DFT results

orthorhombic Sb2S3 by r2SCAN → volume of the unit cell 519.2 Å³, number of formula units Z 4, volume per atom 25.96 Å³